Crystal & Space group & System & Functional & Remark & Result \\
\hline
Ta2Ru5B2P & P4/mbm & - & DFT-r2SCAN & - & unscreened Drude plasma frequency ħω_p 3.31 eV; unscreened plasma energy (minimum over polarisation directions) 1.98 eV; solar energy absorption of an opaque layer 47 %; visible light transmittance of a 10 nm film 16 %; hyperbolic bandwidth 0.09 eV; mean imaginary part of the interband dielectric function from 800 to 2500 nm 15 \\
SrRuGa6 & P4/mmm & - & DFT-r2SCAN & - & real part of the dielectric function at 633 nm -8.4; Im(ε) at 633 nm 15 \\
KSrCrBr6 & P-31c & - & DFT-HSE06 & - & calculated VBM–CBM gap 3.2 eV \\
CrTaO4 & Cmmm & - & r2SCAN+U & - & electron effective mass along b 0.43 m0; conduction-band effective mass along c 0.73 m0; electron effective mass along the a axis 6.6 m0 \\
Rb3Tl2PuO6 & C2/m & - & r2SCAN+U & - & energy above the convex hull 80 meV atom⁻¹; crystallographic density Dx 6.93 g/cc \\
BiCdInCl6 & P-31c & - & r2SCAN+rVV10 & - & occupied In 5s band center relative to the valence band maximum -1.80 eV; In 5p PDOS per atom integrated over occupied states 0.7; Cl 3p PDOS per atom integrated over occupied states 5.5; occupied Cl 3p band center relative to the valence band maximum -2.85 eV \\
Pb3CdSe3Te & R3m & - & r2SCAN+rVV10 & - & atomic volume 28 Å^3/atom \\
Ac2Zn2O5 & Pnma & - & r2SCAN+U & - & net magnetization 0.0 μB/atom \\
RhZr2Te6 & C2/m & neutral Zr vacancy & DFT-r2SCAN & - & change in total cell magnetization due to one vacancy 0.00 μ_B \\
TcAl6 & Cmcm & - & DFT-r2SCAN & metallic, and in good metals electrons carry most of the heat & Pugh's ratio B/G 1.59; longitudinal sound velocity 7.45 km s⁻¹; transverse sound velocity 4.36 km s⁻¹; average sound velocity 4.83 km s⁻¹; T_Debye 572 K; minimum lattice thermal conductivity 1.4 W/(m·K) \\
ZrTiAgAu & P4mm & - & DFT-r2SCAN & - & atomic volume 19 Å^3/atom \\
Hf6NiAs2 & P-62m & - & SevenNet-l3i5 (machine-learned potential) & - & lowest Γ-point phonon frequency excluding acoustic modes (imaginary reported as negative) 63.76 cm^-1 \\
SrAgP(0001) (P63/mmc)/Nd2O3(01-11) (P-3m1) & - & - & r2SCAN+rVV10 with HSE06 band edges & 4f levels left out & valence band offset Ev(SrAgP) − Ev(Nd2O3) 4.68 eV; conduction band offset Ec(SrAgP) − Ec(Nd2O3) 0.35 eV \\
La3SnO & C2/m & - & r2SCAN+rVV10 & - & ε2^inter(3 eV) 11; ε2^inter(5 eV) 6.2 \\
Zr2S & Pnnm & - & DFT-r2SCAN & - & E_f -1.2 eV atom⁻¹ \\
Zr3TiN4 & R-3m & - & DFT-r2SCAN & - & visible light transmittance of a 10 nm film 66 %; hyperbolic bandwidth 0.00 eV; mean imaginary part of the interband dielectric function from 800 to 2500 nm 11 \\
Sr3AlP3 & Cmce & point defect S(P), 16g site at (0.16, 0.2, 0.62) & r2SCAN+rVV10 with HSE06 band edges & further charges may be stable & E(+1/0) - E_VBM 1.76 eV; E_CBM - E(+1/0) 0.03 eV \\
Ca3La2N4 & Cm & - & DFT-r2SCAN & - & E_f -1.2 eV atom⁻¹ \\
Sc2CoPt & P4/mmm & - & DFT-r2SCAN & - & unscreened Drude plasma frequency ħω_p 5.61 eV; unscreened plasma energy (minimum over polarisation directions) 4.84 eV; ħω of the lowest plasmon 12.84 eV; −ε′/ε″ (633 nm) 0.03; solar energy absorption of an opaque layer 45 %; visible light transmittance of a 10 nm film 37 % \\
Na3PaNp2S6 & C2/m & - & DFT-r2SCAN & - & magnetic moment on the protactinium atom 1.15 μ_B; magnetic moment on the neptunium atom 3.73 μ_B \\
TiICl2 & P-1 & - & r2SCAN+U+rVV10 & - & monolayer ionization energy 6.50 eV; 1L electron affinity 4.78 eV; monolayer total magnetic moment 1 μB per formula unit; monolayer thickness between outermost atomic centers 3.30 angstrom; interlayer spacing in the crystal 6.36 angstrom; minimum interatomic separation between neighbouring layers 3.87 angstrom \\
BaLaMg2Ru & P4/mmm & - & DFT-r2SCAN & - & atomic volume 30 Å^3/atom \\
K2Au & I4/mcm & - & DFT-r2SCAN & - & dip position in the reflection spectrum 480 nm; dip reflectivity R_dip 16 % \\
HfZrBiAs & P-6m2 & - & DFT-r2SCAN & - & ε2^inter(0.5 eV) 57; ε2^inter(0.75 eV) 41; ε2^inter(1 eV) 33; ε2^inter(1.25 eV) 28; ε2^inter(1.5 eV) 20; ε2^inter(2 eV) 16 \\